| crystal | space group | method | μ(m*_DOS/m_0)^(3/2) for electrons [cm² V⁻¹ s⁻¹] | electron mobility along the c axis of a tetragonal, trigonal or hexagonal crystal [cm² V⁻¹ s⁻¹] |
|---|---|---|---|---|
| LiAgGa2Te4 | I-4 | PBEsol, with HSE06's band energies | 57 | 820 |